DFT results

Task: estimate the BEEF-vdW result for Na₂AgAsO₄ (I-4, no. 82).
Answer: unit-cell volume 238.2 Å³, number of formula units Z 2 and volume per atom 14.89 Å³

Task: estimate the r2SCAN result for PdAuSnSb (P3m1).
Answer: conventional cell volume (4 atoms) 87.06 Å³ and volume per atom 21.76 Å³

Q: What does TM give for rhombohedral BiAlO3 (R3c)?
A: The conventional cell volume (hexagonal axes, 30 atoms) is 328.9 Å³.

Task: estimate the r2SCAN result for Cr₂Zn (P-3m1, no. 164).
Answer: unit cell volume (Z = 1) 40.62 Å³

Q: What does LDA give for NaAg₃HfSe₄ (P-43m, no. 215)?
A: The unit-cell volume is 229.9 Å³ and the number of formula units Z is 1.

Task: estimate the SevenNet-0 (machine-learned potential) result for KHF2 (R-3m).
Answer: unit-cell volume (hexagonal axes, Z = 3) 214.4 Å³ and volume per atom 17.87 Å³

Task: estimate the r2SCAN result for Ge₄SnSiN₈ (R3m, no. 160).
Answer: volume of the unit cell (hexagonal axes) 426.7 Å³ and number of formula units Z 3

Q: What does PBEsol give for titanium disulphide (TiS₂) (I-42d, no. 122)?
A: The unit-cell volume is 287.8 Å³ and the number of formula units Z is 4.

Task: estimate the PBEsol result for Sr₂SH₂ (I4/mmm, no. 139).
Answer: conventional cell volume 183.3 Å³ and number of atoms in the cell 10

Task: estimate the r2SCAN result for Sn₃Ge₅ (I4/mmm, no. 139).
Answer: unit cell volume 361.8 Å³ and number of formula units Z 2

Q: What does optB86b-vdW give for Sb₃SeBr₇ (P3m1, no. 156)?
A: The cell volume (Z = 1) is 356.0 Å³ and the volume per atom is 32.36 Å³.

Q: What does r2SCAN+D3(BJ) give for krypton (Kr) (Im-3m, no. 229)?
A: The cell volume (2 atoms) is 94.88 Å³ and the volume per atom is 47.44 Å³.